First-principles data

compound & symmetry & theory & result \\
\hline
Ta2Fe3Co3 & P-4m2 & DFT-r2SCAN & unit cell volume 103.8 Å³; number of atoms in the cell 8 \\
rhombohedral Sc₃InN₄ & R3̄m & DFT-PBE & unit cell volume (hexagonal axes, 24 atoms) 285.8 Å³ \\